Calculated properties

With derived from perturbation theory for the dielectric response (r2SCAN), we obtain for Hg(SCN)2 (mercury(II) thiocyanate) (space group C2/m, No. 12) a birefringence within the layers of 0.634.

Calculations on Sn3O4 (tritin tetroxide) (space group C2/m, No. 12) with derived from perturbation theory for the dielectric response (r2SCAN) yield a birefringence within the layers of 0.230.

With derived from perturbation theory for the dielectric response (r2SCAN), we obtain for GaTeI (space group Pnnm, No. 58) a birefringence within the layers of 0.055.